First-principles data

| Crystal | Symmetry | Theory | Remark | Result |
|---|---|---|---|---|
| CuSn2As3 | Cc | PET-OMAD-S (machine-learned potential) | - | unit cell volume (24 atoms) 606.4 Å³ |
| SrScAg5 | I-4m2 | DFT-r2SCAN | - | conventional cell volume (14 atoms) 297.3 Å³; volume per atom 21.24 Å³ |
| Sr4PbTe3Se2 | Cm | SOGGA11 | - | unit cell volume (20 atoms) 699.6 Å³ |
| Ba3In5 | Cmcm | DFT-r2SCAN | - | conventional cell volume (Z = 4) 1114 Å³ |
| Zr2Nb2CN3 | Cmmm | DFT-PBEsol | - | unit cell volume 181.7 Å³; number of atoms in the cell 16; volume per atom 11.36 Å³ |
| Hf2Ni3PdAl2 | Pn-3m | DFT-r2SCAN | - | cell volume V 231.8 Å³; number of formula units Z 2 |
| Te2As2S | R-3m | BEEF-vdW | - | volume of the unit cell (hexagonal axes) 408.7 Å³; number of formula units Z 3 |
| CaMg2Cu4 | I4/mmm | DFT-PBEsol | - | unit cell volume (Z = 2) 230.9 Å³ |
| Ru3Ge | Fm-3m | SCAN+rVV10 | doubtful | volume of the conventional unit cell (16 atoms) 221.2 Å³ |
| Mg3Ni7As4 | C2/m | DFT-r2SCAN | - | cell volume (Z = 2) 384.2 Å³ |
| CsTl4Al5HfGe4O20 | P-4 | DFT-HSE06 | - | volume of the unit cell 1354 Å³; number of atoms in the cell 70 |
| NpCo2Ge2 | I4/mmm | DFT-PBEsol | - | volume of the conventional unit cell 152.0 Å³; number of formula units Z 2 |
| CeRu4B4 | I41/acd | DFT-r2SCAN | - | volume of the conventional unit cell 842.4 Å³; number of formula units Z 8 |
| dicalcium magnesium disilicate (Ca2MgSi2O7) | P21/c | DFT-r2SCAN | - | unit cell volume (Z = 4) 589.4 Å³ |
| cubic Hf3N4 | I-43d | MS-PBEl | - | volume of the conventional unit cell (28 atoms) 298.6 Å³ |
| CaAg2S2 | I41/amd | DFT-PBEsol | - | unit cell volume 415.9 Å³; number of formula units Z 4; volume per atom 20.79 Å³ |
| CsAuICl2 | Fmmm | DFT-PBE | - | cell volume (Z = 8) 1514 Å³; volume per atom 37.84 Å³ |
| VS | Pnma | DFT-r2SCAN | - | unit cell volume (Z = 4) 108.2 Å³ |
| Au3Cu5O4 | C2 | DFT-r2SCAN | - | unit cell volume (24 atoms) 349.9 Å³; volume per atom 14.58 Å³ |
| ZnGa2As2 | Pmn21 | r2SCAN+rVV10 | - | unit cell volume (80 atoms) 1678 Å³; volume per atom 20.97 Å³ |
| ScZnInO4 | R3m | PBEsol+U | - | volume of the unit cell (hexagonal axes) 260.5 Å³; number of formula units Z 3; volume per atom 12.41 Å³ |
| WTiNb2C4 | Pmm2 | DFT-PBEsol | - | unit-cell volume 87.01 Å³; number of formula units Z 1 |
| K3Mg3SbAs2 | Cmme | r2SCAN+rVV10 | - | conventional cell volume 1012 Å³; number of formula units Z 4 |
| Ca2WSeO8 | P2/c | DFT-r2SCAN | - | volume of the conventional unit cell (24 atoms) 307.2 Å³ |